r2SCAN run on Ba2Br5 (Ibam, orthorhombic), -0.75% biaxial strain in the (001) plane finished: maximum distance from Br to its first-shell neighbors = 3.906 Å, out-of-plane strain normal to (001) = 0.296 %